RuLu2LiO6 [P21/c], -1.6% axial strain in the [010] direction
functional: PET-OMat-S (machine-learned potential)
softest optical mode frequency at q = 0 (negative if unstable): 55.17 cm^-1

NiLaGe2Si [I4mm]
functional: MACE-MPA-0 (machine-learned potential)
softest optical mode frequency at q = 0 (negative if unstable): 103.9 cm^-1

MgCaC4 [Cmmm]
functional: r²SCAN
softest optical mode frequency at q = 0 (negative if unstable): -139.3 cm^-1
one-third of the trace of the high-frequency dielectric tensor: 3.639
directionally averaged long-wavelength refractive index: 1.908

VMoNbC3 [Imm2]
functional: PET-OMat-S (machine-learned potential)
softest optical mode frequency at q = 0 (negative if unstable): 21.52 cm^-1

V2B3 [Cmcm]
functional: GGA-PBEsol
softest optical mode frequency at q = 0 (negative if unstable): 197.4 cm^-1

AgSrPO4 [I-4]
functional: MACE-MPA-0 (machine-learned potential)
softest optical mode frequency at q = 0 (negative if unstable): 43.97 cm^-1

CuIr2Ti [I4/mmm]
functional: GGA-PBEsol
softest optical mode frequency at q = 0 (negative if unstable): 114.2 cm^-1
phonon resistivity ρph perpendicular to c at T = 300 K: 21.98 μΩ cm
ρph(300 K) along c: 20.91 μΩ cm
electron-phonon coupling strength λ: 0.585
electron MFP at 300 K: 4.119 nm

Kr [P63/mmc], at 1 GPa
functional: HSE06+D3
softest optical mode frequency at q = 0 (negative if unstable): 28.87 cm^-1

SnAlY [P-6m2]
functional: r²SCAN
softest optical mode frequency at q = 0 (negative if unstable): -32.41 cm^-1

PbRu2La2Si [P4mm]
functional: PET-OMat-S (machine-learned potential)
softest optical mode frequency at q = 0 (negative if unstable): 72.30 cm^-1

Ta2AlC MAX phase [P63/mmc], -3% biaxial strain in the (11-20) plane, other dimensions held
functional: GGA-PBEsol
softest optical mode frequency at q = 0 (negative if unstable): 72.24 cm^-1

RuPt [P4/nmm]
functional: MACE-MPA-0 (machine-learned potential)
softest optical mode frequency at q = 0 (negative if unstable): 84.75 cm^-1

Rb2CsAt3 [P-3m1], -0.5% equibiaxial strain in (0001)
functional: GGA-PBEsol
softest optical mode frequency at q = 0 (negative if unstable): 30.00 cm^-1
one-third of the trace of the high-frequency dielectric tensor: 3.183
directionally averaged long-wavelength refractive index: 1.784
double refraction (ne − no): 0.004

GaPdSrBa [R3m], 6 GPa
functional: r²SCAN
softest optical mode frequency at q = 0 (negative if unstable): 95.30 cm^-1

Zn5SSe4 [R3m], +2.4% (11-20) biaxial strain, out-of-plane dimension fixed
functional: r²SCAN
softest optical mode frequency at q = 0 (negative if unstable): 39.74 cm^-1

InSc3Cd2O8 [R-3m], -1.2% equibiaxial strain in (0001)
functional: r²SCAN
softest optical mode frequency at q = 0 (negative if unstable): 106.9 cm^-1
one-third of the trace of the high-frequency dielectric tensor: 4.191
directionally averaged long-wavelength refractive index: 2.047
double refraction (ne − no): 0.027

HfRuCoZn [F-43m]
functional: HSE
softest optical mode frequency at q = 0 (negative if unstable): 173.8 cm^-1

Ti3NbN4 [Pmmm]
functional: GGA-PBEsol
softest optical mode frequency at q = 0 (negative if unstable): 164.7 cm^-1

N [P63/mmc], at 1.5 GPa
functional: PBEsol+D3(BJ)
softest optical mode frequency at q = 0 (negative if unstable): -71.25 cm^-1

NbAs2 [C2/m], +0.5% equibiaxial strain in (001)
functional: r²SCAN
softest optical mode frequency at q = 0 (negative if unstable): 133.6 cm^-1

CuZr6P2 [P-62m]
functional: HSE
softest optical mode frequency at q = 0 (negative if unstable): 122.9 cm^-1

Hg2Cd3S5 [R3m], -2% axial strain in the [0001] direction
functional: Stillinger-Weber (force field)
softest optical mode frequency at q = 0 (negative if unstable): 40.78 cm^-1

PtHgCl6 [C2/m], -1.5% axial strain in the [001] direction
functional: rVV10
softest optical mode frequency at q = 0 (negative if unstable): 43.27 cm^-1

Hf2S4Br3Cl [P1]
functional: SevenNet-0+D3(BJ) (machine-learned potential)
softest optical mode frequency at q = 0 (negative if unstable): 59.61 cm^-1